Simulation summary

According to r²SCAN+rVV10, single-layer WSSe (Se side down) on an Y (0001) electrode has a work of separation without relaxation of 1.310 J/m², an equilibrium interlayer distance deq of 2.542 Å, a contact work function of 3.333 eV and a vacuum level change (sheet-covered minus bare surface) of 1.312 eV.
At the r2SCAN meta-GGA level, tetragonal MgTiPd2Sb2 (I-42d, No. 122) shows a CBM effective mass of 1.30 m0.
According to vdW-DF-cx, α-manganese molybdate has a spin contribution to the Mn magnetic moment of 3.90 μ_B.
At the r2SCAN meta-GGA level, Na3CeF8 (Pm-3m) shows a spontaneous magnetization of 0.072 T and a P(EF) of -100 %.
At the r2SCAN meta-GGA level, GdPtF7 (P21/c) shows a C46 of -20.5 GPa.
According to r2SCAN meta-GGA, ZnBeTe2 (I-42d) has an E_form of -0.51 eV per atom.
At the CHGNet 0.3.0 (machine-learned potential) level, orthorhombic Co6CuAg (Pmm2, No. 25) (at 10 GPa) shows an average volume per atom of 11.3 Å^3/atom.
According to r2SCAN meta-GGA, orthorhombic Rb3AuSn4(110) surface (Pmmn, No. 59) has a VBM depth below vacuum of 2.34 eV.
At the r2SCAN meta-GGA level, tetragonal Sr2ScTaO6 (P4/mmm, No. 123) shows a unit-cell parameter a of 4.045 Å, a c-axis lattice parameter of 8.174 Å, a volumetric mass density of 6.173 g/cc and an average nearest-neighbour interatomic distance of 2.136 Å.
According to HSEsol, monoclinic Ca2VO3 (C2/m, No. 12) has a CBM effective mass of 0.91 m0.
At the r²SCAN+rVV10 level, tetragonal Nb5Tl2Te2 (I4/mmm, No. 139) shows an average volume per atom of 22.7 Å^3/atom.
At the r²SCAN+rVV10 level, cubic Cs2CuScI6 (Fm-3m, No. 225) shows an energy above the convex hull of 64 meV per atom, a cohesive energy of the solid of 3.16 eV per atom, a volumetric mass density of 4.98 g/cc and an energy of formation including the spin-orbit interaction of -1.286 eV per atom.